- orthorhombic LuScMn2Ru2Ge4 (C222, orthorhombic): GGA-PBEsol cell volume V (Z = 2) 323.7 Å³, volume per atom 16.19 Å³
- rhombohedral ScZnPO (R-3m, rhombohedral): GGA-PBEsol cell volume V (hexagonal axes) 343.9 Å³, number of atoms in the cell 24
- hexagonal LaCuO2 (P6_3/mmc, hexagonal): AM05 cell volume V (Z = 2) 142.8 Å³, volume per atom 17.85 Å³
- rhombohedral Cd3S2Se (R3m, rhombohedral): HSE06 cell volume V (hexagonal axes) 479.3 Å³, number of formula units Z 3
- Sr6BiSb2I3 (C2/m): r2SCAN+rVV10 cell volume V (24 atoms) 950.6 Å³, volume per atom 39.61 Å³
- triclinic Al2Si4O11 (P1, triclinic): r²SCAN cell volume V (Z = 1) 204.3 Å³, volume per atom 12.02 Å³
- tetragonal Ba2Mg5Si3 (P4mm, tetragonal): PET-MAD-S 1.6 (machine-learned potential) cell volume V (10 atoms) 255.0 Å³, volume per atom 25.50 Å³
- orthorhombic SnGe5Pb2 (Pmm2, orthorhombic): GGA-PBEsol cell volume V 227.1 Å³, number of formula units Z 1
- Ba4Hf3O9F2 (P4/nmm): r2SCAN+rVV10 cell volume V 541.8 Å³, number of atoms in the cell 36, volume per atom 15.05 Å³
- orthorhombic Ba3ZrTi2O9 (Amm2, orthorhombic): rigid-ion Morse (force field) cell volume V 404.0 Å³, number of formula units Z 2, volume per atom 13.47 Å³
- rhombohedral TiZr2Al (R-3m, rhombohedral): GGA-PBE cell volume V (hexagonal axes, Z = 3) 239.0 Å³
- orthorhombic Sc2GaTe (Cmcm, orthorhombic): GGA-PBEsol cell volume V (Z = 4) 347.4 Å³